Calculated properties

[PBEsol+DMFT] cubic CO3Ti4 (Pm-3m, cubic): Sommerfeld coefficient γ = 14.704 mJ/(mol K²)
[r²SCAN] Sc12Ni5Zn (Immm): hull distance = 13 meV/atom, E_coh = 4.38 eV per atom, N(E_F) = 0.90 per eV per atom, bare Sommerfeld coefficient = 38.2 mJ/(mol K²), calculated density = 4.32 g/cm³
[PBEsol+DMFT] zircon-type CrLuO4, (1 1 0) surface plane, film thickness 4.9 Å: Sommerfeld coefficient γ = 40.440 mJ/(mol K²)
[PBEsol+DMFT] tetragonal P2ScV2Zr (I4mm, tetragonal): Sommerfeld coefficient γ = 6.822 mJ/(mol K²)
[PBEsol+DMFT] NiPt (Amm2), -0.5% uniaxial strain along [001]: Sommerfeld coefficient γ = 21.68 mJ/(mol K²); vs lab value: unstrained Pt0.5Ni0.5 (alloy, disordered fcc, Fm-3m): Sommerfeld coefficient = 12.81 mJ/(mol K²) (polycrystal, disordered, low-temperature specific heat)
[r²SCAN] cubic SrTl (Pm-3m, cubic): hull distance = 0.0 meV/atom, E_coh = 2.46 eV per atom, N(E_F) = 0.52 per eV per atom, bare Sommerfeld coefficient = 2.46 mJ/(mol K²), calculated density = 7.22 g/cm³, formation enthalpy with spin-orbit coupling = -0.574 eV per atom
[r²SCAN] orthorhombic Ga5PdPtSr (Imm2, orthorhombic): hull distance = 41 meV/atom, E_coh = 3.85 eV per atom, N(E_F) = 0.26 per eV per atom, bare Sommerfeld coefficient = 4.80 mJ/(mol K²), calculated density = 8.13 g/cm³, formation enthalpy with spin-orbit coupling = -0.618 eV per atom
[r²SCAN+rVV10] monoclinic IrNb3S8 (C2/c, monoclinic): hull distance = 54 meV/atom, E_coh = 5.39 eV per atom, N(E_F) = 0.33 per eV per atom, bare Sommerfeld coefficient = 9.5 mJ/(mol K²), calculated density = 5.22 g/cm³, formation enthalpy with spin-orbit coupling = -1.011 eV per atom
[r²SCAN] tetragonal Ag7Cu2 (I4/mmm, tetragonal): hull distance = 57 meV/atom, E_coh = 3.04 eV per atom, N(E_F) = 0.26 per eV per atom, bare Sommerfeld coefficient = 5.58 mJ/(mol K²), calculated density = 10.19 g/cm³
[PBEsol+DMFT] orthorhombic As2HfNi (Pnma, orthorhombic), (0 0 1) surface plane, film thickness 6.5 Å: Sommerfeld coefficient γ = 6.572 mJ/(mol K²)
[r²SCAN] hexagonal BSb3Ti5 (P6_3/mcm, hexagonal): hull distance = 2 meV/atom, E_coh = 4.81 eV per atom, N(E_F) = 0.37 per eV per atom, bare Sommerfeld coefficient = 7.83 mJ/(mol K²), calculated density = 6.76 g/cm³, formation enthalpy with spin-orbit coupling = -0.668 eV per atom
[r²SCAN] orthorhombic V5Zn (Cmmm, orthorhombic): hull distance = 10 meV/atom, E_coh = 4.16 eV per atom, N(E_F) = 1.21 per eV per atom, bare Sommerfeld coefficient = 17.10 mJ/(mol K²), calculated density = 6.66 g/cm³
[r²SCAN+U] orthorhombic CoO4Sr2 (Pmmn, orthorhombic): hull distance = 6 meV/atom, N(E_F) = 0.05 per eV per atom, bare Sommerfeld coefficient = 0.77 mJ/(mol K²), calculated density = 5.39 g/cm³
[r²SCAN] SrCa2Se3 (P-3m1): lowest q = 0 optical phonon frequency ν_opt (minus sign if imaginary) = 86.51 1/cm, linear CTE α_avg (300 K) = 13.99 ×10⁻⁶ K⁻¹, CTE perpendicular to c at 300 K = 14.05 ×10⁻⁶ K⁻¹, linear thermal expansivity along c at 300 K = 13.89 ×10⁻⁶ K⁻¹, Grüneisen γ(300 K) = 1.449, C_p(300 K) = 146.34 J/(mol K)
[r²SCAN] Cu2HgSnSe3S (Cm): hull distance = 11 meV/atom, E_coh = 3.10 eV per atom, N(E_F) = 0.006 per eV per atom, bare Sommerfeld coefficient = 0.120 mJ/(mol K²), calculated density = 6.24 g/cm³, formation enthalpy with spin-orbit coupling = -0.346 eV per atom
[r²SCAN] Mg2Co5CuB2 (Pbam): hull distance = 103 meV/atom, E_coh = 4.37 eV per atom, N(E_F) = 0.43 per eV per atom, bare Sommerfeld coefficient = 10.2 mJ/(mol K²), calculated density = 6.64 g/cm³
[r²SCAN+rVV10] amorphous In46Sn31Si17Ge6 oxide (remark: a learned potential made the glass): vibrational entropy at 300 K = 2.38 k_B per atom, zero-point vibrational energy = 72.2 meV/atom
[r²SCAN] rhombohedral Cu2Ga4PdY (R-3m, rhombohedral): hull distance = 103 meV/atom, E_coh = 3.84 eV per atom, N(E_F) = 0.33 per eV per atom, bare Sommerfeld coefficient = 6.32 mJ/(mol K²), calculated density = 7.62 g/cm³
[r²SCAN] orthorhombic Au14CuGa (Amm2, orthorhombic): hull distance = 26 meV/atom, E_coh = 3.43 eV per atom, N(E_F) = 0.30 per eV per atom, bare Sommerfeld coefficient = 11.4 mJ/(mol K²), calculated density = 17.53 g/cm³, formation enthalpy with spin-orbit coupling = -0.015 eV per atom
[PBEsol+DMFT] monoclinic Br4Mo (C2/m, monoclinic), ε_[001] = -0.8%, uniaxial: Sommerfeld coefficient γ = 24.295 mJ/(mol K²)
[r²SCAN+rVV10] La8Sb4AsTe3 (R-3m): hull distance = 18 meV/atom, E_coh = 5.19 eV per atom, N(E_F) = 0.40 per eV per atom, bare Sommerfeld coefficient = 15.0 mJ/(mol K²), calculated density = 6.33 g/cm³, formation enthalpy with spin-orbit coupling = -1.713 eV per atom
[r²SCAN] monoclinic AlCu (Cm, monoclinic): hull distance = 102 meV/atom, E_coh = 3.88 eV per atom, N(E_F) = 0.23 per eV per atom, bare Sommerfeld coefficient = 1.06 mJ/(mol K²), calculated density = 5.70 g/cm³; vs lab value: AlCu (η, C2/m): density = 5.31 g/cm³
[r²SCAN] cubic Cr4CuS8 (F-43m, cubic): hull distance = 55 meV/atom, E_coh = 4.02 eV per atom, N(E_F) = 0.39 per eV per atom, bare Sommerfeld coefficient = 12.0 mJ/(mol K²), calculated density = 3.84 g/cm³
[r²SCAN+rVV10] Se54Sb46 glass (remark: a learned potential made the glass): vibrational entropy at 300 K = 5.48 k_B per atom, zero-point vibrational energy = 21.2 meV/atom